First-principles data

r2SCAN+rVV10 predicts that Cu3Pd(P2O7)2 [P1, triclinic] has a volume of the conventional unit cell of 249.0 Å³ and a number of formula units Z of 1.
PBEsol+D3 predicts that magnesium oxide has a unit cell volume (8 atoms) of 73.55 Å³.
PBEsol gives HgPb3S3Se [Pmmm, orthorhombic] a cell volume V (8 atoms) of 200.7 Å³.
PET-MAD-S 1.6 (machine-learned potential) predicts that CdZn4S4Se [Cm, monoclinic] has a unit cell volume of 425.9 Å³ and a number of formula units Z of 2.
WC predicts that YRu2Si2 [I4/mmm, tetragonal] has a unit cell volume of 164.2 Å³ and a number of atoms in the cell of 10.
PET-OMat-S (machine-learned potential) predicts that SnS2 [Fm-3m] has a unit cell volume of 277.1 Å³ and a number of formula units Z of 4.
PBEsol gives LuAgTe2 [I4/mcm, tetragonal] a unit cell volume of 376.1 Å³ and a number of formula units Z of 4.
PBEsol predicts that TiMoCo2Si2 [Pmn21, orthorhombic] has a cell volume (Z = 2) of 149.2 Å³ and a volume per atom of 12.44 Å³.
PBE predicts that B2 YCu has a volume of the unit cell (2 atoms) of 42.18 Å³ and a volume per atom of 21.09 Å³.
r²SCAN gives VRu3Ir [P21/m, monoclinic] a volume of the unit cell (Z = 2) of 136.1 Å³.
PBEsol predicts that Tl2AgBSe4 [P-1, triclinic] has a unit cell volume of 396.3 Å³ and a number of formula units Z of 2.
PBEsol gives gallium nitride [P42/mnm, tetragonal] a volume of the unit cell of 95.26 Å³ and a number of formula units Z of 4.
r2SCAN+rVV10 gives Ge(NH3)2F4 [P21/c, monoclinic] a unit cell volume (26 atoms) of 233.2 Å³ and a volume per atom of 8.970 Å³.
AM05 predicts that ordered TiSi0.5Ge0.5 [Immm, orthorhombic] has a unit-cell volume (8 atoms) of 118.4 Å³.
PBE gives Ba5I8Cl2 [C2/m] a volume of the unit cell (30 atoms) of 1472 Å³.
r2SCAN+rVV10 gives KAg2PrI6 [C2, monoclinic] a cell volume V of 798.6 Å³, a number of atoms in the cell of 20 and a volume per atom of 39.93 Å³.
PBEsol predicts that Sc4PN3 [Pm-3m, cubic] has a volume of the unit cell (8 atoms) of 103.8 Å³ and a volume per atom of 12.97 Å³.
PBEsol predicts that CsCl-type PdMg [Pm-3m, cubic] has a cell volume of 31.13 Å³ and a number of atoms in the cell of 2.
r2SCAN+rVV10 gives Cs6NbP4 [P63mc, hexagonal] a unit cell volume of 876.5 Å³, a number of atoms in the cell of 22 and a volume per atom of 39.84 Å³.
PBEsol predicts that praseodymium(III) oxide [P-3m1, trigonal] has a unit cell volume (Z = 1) of 72.50 Å³ and a volume per atom of 14.50 Å³.
PBEsol predicts that LaAuSn [P63mc, hexagonal] has a cell volume V (6 atoms) of 151.5 Å³.
PBEsol gives Ba2TiSnO6 [Fm-3m, cubic] a unit cell volume (40 atoms) of 530.3 Å³.
SevenNet-0 (machine-learned potential) predicts that Hf2S3 [R-3, rhombohedral] has a unit cell volume (hexagonal axes) of 612.2 Å³, a number of atoms in the cell of 30 and a volume per atom of 20.41 Å³.
r2SCAN+D4 predicts that CdCl2 [R-3m] has a unit cell volume (hexagonal axes, 9 atoms) of 225.8 Å³ and a volume per atom of 25.09 Å³.
PBEsol predicts that Ti2CuAl3 [P63/mmc, hexagonal] has a unit-cell volume of 178.3 Å³ and a number of atoms in the cell of 12.
PBEsol gives K2NiF4-type Sr2MoO4 a volume of the conventional unit cell (Z = 2) of 192.5 Å³.
PET-OMat-S (machine-learned potential) predicts that BaV3O8 [C2/m] has a unit cell volume of 384.2 Å³, a number of atoms in the cell of 24 and a volume per atom of 16.01 Å³.
r²SCAN gives AlBNP [Pmm2] a unit cell volume of 44.65 Å³, a number of atoms in the cell of 4 and a volume per atom of 11.16 Å³.
PBE+D3(BJ) gives SnCdO2 [P4mm, tetragonal] a cell volume (4 atoms) of 68.14 Å³ and a volume per atom of 17.03 Å³.
SevenNet-l3i5 (machine-learned potential) predicts that silver aluminum telluride [R-3m, rhombohedral] has a unit-cell volume (hexagonal axes, Z = 3) of 303.9 Å³ and a volume per atom of 25.33 Å³.
PBEsol gives NbV3S8 [C2/m, monoclinic] a unit-cell volume of 393.8 Å³ and a number of atoms in the cell of 24.
PET-OMat-S (machine-learned potential) predicts that Co8NiPt [P3m1] has a volume of the conventional unit cell of 115.0 Å³ and a number of formula units Z of 1.